Computed values

formula; space group; functional; remark; result
Fe₂O₃; P6₃/mmc, hexagonal; r2SCAN+U; -; magnetic moment 0.00 μB per formula unit
BeScSi; P6̄m2, hexagonal; DFT-PBE; -; net magnetic moment 0.00 μB per formula unit
HgHf; P4/nmm, tetragonal; DFT-r2SCAN; -; net magnetisation per formula unit 0.00 μB
NbNa₃O₄; Pmn2₁, orthorhombic; DFT-r2SCAN; -; net magnetic moment 0.00 μB/formula unit
NdTe₂; P4/nmm, tetragonal; DFT-PBEsol; other calculations of this phase find no net moment; magnetic moment 3.20 μB/formula unit
Ag₃O₂; Immm, orthorhombic; DFT-r2SCAN; -; net magnetisation per formula unit 0.00 μB
Bi₂BaO₄; C2/c, monoclinic; DFT-r2SCAN; -; total magnetic moment 0.00 μB per formula unit
BeRh₂Nb; P4/mmm, tetragonal; DFT-r2SCAN; -; total spin moment 0.00 μB/formula unit
AuPt₂Zr₂YSb₄; I4̄2d, tetragonal; DFT-r2SCAN; -; total spin moment 0.00 μB per formula unit
PaTe; Pm3̄m, cubic; r2SCAN+rVV10; the magnetic order is undecided; magnetic moment 1.57 μB per formula unit
VCo₃Li₃O₈; C2/m, monoclinic; DFT-r2SCAN; another spin order may be lower; total magnetic moment per formula unit 1.01 μB
Mn2RhGe; P4/mmm; DFT-r2SCAN; -; magnetic moment 0.00 μB/formula unit
CsClO4; Cmcm; DFT-r2SCAN; -; total spin moment per formula unit 0.00 μB
SnPb₆TaSe₂; P3̄m1, trigonal; DFT-r2SCAN; -; net magnetic moment 0.00 μB per formula unit
RbBa2Br5; I4/mcm; DFT-PBE; -; total spin moment 0.00 μB/formula unit
Sn₂MgSrO₆; C2/m, monoclinic; DFT-HSE06; -; total magnetic moment per formula unit 0.00 μB
Mo₇CrCa₈Ba₈F₅₆; P1, triclinic; r2SCAN+U; the magnetic order is undecided; magnetic moment 24.0 μB/formula unit
Pd₅Pt₂Cr₃; P4/mmm, tetragonal; DFT-PBEsol; another spin order may be lower; net magnetic moment 1.73 μB/formula unit
ilmenite-type TiNiO₃; -; PBEsol+SOC; not the ground state; magnetic moment 2.00 μB per formula unit
NbTaO₂N₂; P2₁, monoclinic; DFT-r2SCAN; -; total magnetic moment 0.00 μB/formula unit
Nb₂SnTlS₄; P3̄m1, trigonal; r2SCAN+rVV10; the magnetic order is undecided; magnetic moment per formula unit 0.26 μB
Ni₃Li₄O₃F₄; I4/mmm, tetragonal; r2SCAN+U; -; magnetic moment 0.00 μB per formula unit
orthorhombic WTe₂; -; DFT (LDA); -; net magnetisation per formula unit 0.00 μB
Ba2Ni2Ir; R-3m; r2SCAN+rVV10; -; net magnetisation per formula unit 0.00 μB
merenskyite (PdTe₂); -; rev-vdW-DF2; -; magnetic moment 0.00 μB per formula unit
Au₄V; I4/m, tetragonal; LDA (VWN); not the ground state; magnetic moment 1.77 μB per formula unit
Ti₃TaO₈; Cmmm, orthorhombic; DFT-PBE; "doubtful: the smearing may have much effect on the result; another spin order may be lower"; net magnetisation per formula unit 0.87 μB
AuPd₃Cr; C2/c, monoclinic; DFT-PBEsol; not the ground state; magnetic moment 3.33 μB per formula unit
layered perovskite Sr2RuO4; I4/mmm; r2SCAN0; in its own antiferromagnetic order; magnetic moment 0.00 μB per formula unit
RuNaO₃; Pnna, orthorhombic; DFT-r2SCAN; -; magnetic moment 0.00 μB per formula unit
Sn3O4; P21/c; r2SCAN+rVV10; -; total spin moment 0.00 μB/formula unit
Sn₂AlCuO₆; Pmm2, orthorhombic; DFT (LDA); -; net magnetic moment 0.04 μB/formula unit